crystal & space group & functional & remark & result \\
\hline
Cu$_{2}$C$_{5}$NH$_{12}$Br$_{3}$ & P$\bar{1}$, #2 & r2SCAN+rVV10 & - & magnetic moment 0.00 μB per formula unit \\
SrHg2IF & P4/nmm & r2SCAN+rVV10 & - & total spin moment per formula unit 0.00 μB \\
NiScRhO$_{5}$ & Pbam, #55 & r2SCAN+U & - & net moment per formula unit 0.00 μB \\
NiPd$_{8}$Al & Cmmm, #65 & GGA-PBE & - & net magnetic moment 1.46 μB/formula unit \\
Te2SeO7 & Pmn21 & HSEsol & - & net moment per formula unit 0.00 μB \\
CrNb$_{3}$C$_{2}$N$_{2}$ & P$\bar{6}$m2, #187 & DFT-LDA & not the ground state & total magnetic moment 1.60 μB/formula unit \\
Er$_{3}$NiSi$_{3}$ & C2/m, #12 & r2SCAN meta-GGA & 4f moments left out & net moment per formula unit 0.00 μB \\
Gd5Ga2Al & I4/mcm & PBE+U & another spin order may be lower & magnetic moment 37.54 μB/formula unit \\
Fe$_{6}$ZrGe$_{4}$ & R$\bar{3}$m, #166 & SOGGA & not the ground state & magnetic moment per formula unit 13.46 μB \\
Ba(N3)I & P21/m & r2SCAN meta-GGA & - & net moment per formula unit 0.00 μB \\
Ca$_{16}$PtSi$_{7}$O$_{32}$ & Cm, #8 & r2SCAN meta-GGA & - & total spin moment 2.00 μB/formula unit \\
ZnTiH$_{6}$ & Imma, #74 & GGA-PBEsol & - & total magnetic moment 0.41 μB/formula unit \\
MnHf$_{2}$O$_{5}$ & Cmcm, #63 & HSE06 hybrid DFT & - & net magnetic moment 0.00 μB per formula unit \\
ScHfRuCo & P4mm, #99 & TM & - & total magnetic moment 0.34 μB/formula unit \\
LiCaMg3Ge3 & Pmm2 & r2SCAN meta-GGA & - & magnetic moment 0.00 μB per formula unit \\
CsCuRu2O8 & R-3 & r2SCAN+U & - & magnetic moment per formula unit 2.00 μB \\
La6Ga11TaO28 & C2 & r2SCAN meta-GGA & - & total magnetic moment per formula unit 0.00 μB \\
TlVCl3 & P63/mmc & r2SCAN+U+rVV10 & - & total moment μ$_{tot}$ 0.00 μB per formula unit \\
Co$_{3}$Os & P$\bar{6}$m2, #187 & r2SCAN meta-GGA & - & total spin moment 0.00 μB per formula unit \\
Li$_{2}$Hg$_{3}$Cd$_{6}$S$_{9}$ & P1, #1 & r2SCAN meta-GGA & - & net moment per formula unit 0.00 μB \\
Cu(AsF$_{6}$)$_{2}$ & P$\bar{1}$, #2 & r2SCAN+rVV10 & - & net moment 0.00 μB/formula unit \\
Sc$_{3}$Co$_{2}$Pd & P4/mmm, #123 & r2SCAN meta-GGA & - & net moment 1.0 μB/formula unit \\
Ta$_{5}$W$_{5}$Ge$_{2}$C$_{8}$ & R3m, #160 & r2SCAN meta-GGA & - & net magnetic moment 0.00 μB per formula unit \\
Ag$_{2}$CuZnF$_{6}$ & P2$_{1}$/c, #14 & r2SCAN meta-GGA & - & magnetic moment 0.00 μB/formula unit \\